| crystal | space group | functional | DOS(EF) [per eV per atom] |
|---|---|---|---|
| cubic La₄CoGa₁₂ | Im3̄m, cubic | r2SCAN | 0.41 |
| orthorhombic Zr₃Zn₅ | Cmmm, orthorhombic | r2SCAN | 0.38 |
| Mg3Ag13 | P4mm | r2SCAN | 0.25 |
| Ba2Cu3O2Se2 | I4/mmm | r2SCAN | 0.24 |
| orthorhombic Y₂MgSn₂ | Immm, orthorhombic | r2SCAN | 0.52 |
| orthorhombic Co₂N | Cmmm, orthorhombic | r2SCAN | 0.28 |
| monoclinic V₃CoIr₆ | P2₁/m, monoclinic | r2SCAN | 0.57 |
| LaYRh2Ga2 | P-3m1 | r2SCAN | 0.57 |
| Y2FeNiSi4 | Amm2 | r2SCAN | 0.42 |
| monoclinic RbTlPSe₄ | P2₁/m, monoclinic | r2SCAN+rVV10 | 0.56 |
| rhombohedral Sc₄CoNi₂Rh | R3̄m, rhombohedral | r2SCAN | 0.62 |
| rhombohedral Zr₂Ta₃Fe | R3̄m, rhombohedral | r2SCAN | 0.74 |
| tetragonal Ho₅Ni₂Sb | I4/mcm, tetragonal | r2SCAN | 0.76 |
| cubic YbCu₄Ag | F4̄3m, cubic | r2SCAN | 0.71 |
| tetragonal Zr₄PdSi | P4/mcc, tetragonal | r2SCAN | 0.64 |
| MAB phase Mo2AlB2 | Cmmm | r2SCAN | 0.37 |